First-principles data

| Crystal | Symmetry | System | Theory | Remark | Result |
|---|---|---|---|---|---|
| AcAgOSe | P4/nmm | +1.5% biaxial strain in the (110) plane | DFT (PBEsol) | - | minimum optical phonon frequency ω_min at the Γ point (imaginary modes negative) 41.92 1/cm |
| CaLuS2 | P63/mmc | - | DFT (PBEsol) | - | minimum optical phonon frequency ω_min at the Γ point (imaginary modes negative) 57.46 1/cm; ρ_ab (phonon-limited, 300 K) 24.18 uOhm cm; phonon-limited resistivity along the c axis at 300 K 22.14 uOhm cm; electron-phonon coupling strength λ 0.317; electron mean free path at 300 K 7.968 nm |
| ordered In0.25Al0.75P | Amm2 | at 1.5 GPa | DFT (PBEsol) | - | minimum optical phonon frequency ω_min at the Γ point (imaginary modes negative) 62.23 1/cm; average lattice thermal conductivity at 300 K 29.33 W/m·K; directionally averaged lattice thermal conductivity at 300 K without isotope scattering 29.39 W/m·K |
| NaTaOCl4 | C2 | -2.4% biaxial strain in the (100) plane | r²SCAN+D3(BJ) | - | minimum optical phonon frequency ω_min at the Γ point (imaginary modes negative) 33.30 1/cm |
| AgSbS | Pmn21 | on the lattice of CuSbS | DFT (PBEsol) | - | minimum optical phonon frequency ω_min at the Γ point (imaginary modes negative) -28.48 1/cm |
| Ti2W3 | R-3m | +3% biaxial strain in the (0001) plane | DFT (PBEsol) | - | minimum optical phonon frequency ω_min at the Γ point (imaginary modes negative) 137.6 1/cm |
| Hf3S4Te2 | P-3m1 | - | rVV10 | - | minimum optical phonon frequency ω_min at the Γ point (imaginary modes negative) 16.72 1/cm |
| Bi3RuTi2O9 | P-3m1 | - | DFT (PBEsol) | - | minimum optical phonon frequency ω_min at the Γ point (imaginary modes negative) -136.2 1/cm |
| InGeGaTe3 | P3m1 | - | DFT (PBEsol) | - | minimum optical phonon frequency ω_min at the Γ point (imaginary modes negative) 69.74 1/cm; ρ_ab (phonon-limited, 300 K) 41.96 uOhm cm; phonon-limited resistivity along the c axis at 300 K 38.55 uOhm cm; electron-phonon coupling strength λ 0.644; electron mean free path at 300 K 5.006 nm |
| Nb4Rh4Sn3Sb | P-43m | - | DFT (PBEsol) | - | minimum optical phonon frequency ω_min at the Γ point (imaginary modes negative) 77.56 1/cm |
| LaWO4 | Cmmm | - | MACE-MPA-0 (machine-learned potential) | - | minimum optical phonon frequency ω_min at the Γ point (imaginary modes negative) 36.91 1/cm |
| Na4H2ClBr | P2/m | at 6 GPa | DFT (r2SCAN) | - | minimum optical phonon frequency ω_min at the Γ point (imaginary modes negative) 71.29 1/cm |
| Fe3RhSi4 | R3 | - | DFT (r2SCAN) | doubtful | minimum optical phonon frequency ω_min at the Γ point (imaginary modes negative) 133.6 1/cm |
| Cd4S2SeTe | I-42m | - | DFT (r2SCAN) | - | minimum optical phonon frequency ω_min at the Γ point (imaginary modes negative) 45.39 1/cm |
| AuCd-type MoPt | - | -2.4% biaxial strain in the (010) plane, other dimensions held | DFT (PBEsol) | - | minimum optical phonon frequency ω_min at the Γ point (imaginary modes negative) 103.7 1/cm |
| φ-AgIn2 | I4/mcm | -4.5% biaxial strain in the (110) plane | PET-OMAD-S (machine-learned potential) | - | minimum optical phonon frequency ω_min at the Γ point (imaginary modes negative) 35.35 1/cm |